Calculated properties

CdZn2O3 (Cc) by r²SCAN => unit cell volume 314.4 Å³, number of formula units Z 4